Simulation summary

| Compound | Symmetry | Theory | Imaginary part of the interband dielectric function at 0.5 eV | Imaginary part of the interband dielectric function at 0.75 eV | Imaginary part of the interband dielectric function at 1 eV | Imaginary part of the interband dielectric function at 1.25 eV | Imaginary part of the interband dielectric function at 1.5 eV | Imaginary part of the interband dielectric function at 2 eV |
|---|---|---|---|---|---|---|---|---|
| Ca2Zn3Al6 | P-62m | DFT (r2SCAN) | 30 | 34 | 25 | 22 | 22 | 39 |